crystal	space group	case	method	result
trigonal GeSi7O16	P3_121	(01-11) surface	DFT (r2SCAN)	γ_surf 1.2 J/m^2
BaSrGeS4	P21/m	-	DFT (r2SCAN)	lattice parameter a 6.790 Å; unit-cell edge length b 6.791 Å; c-axis length 8.578 Å; β (conventional cell) 108.2 deg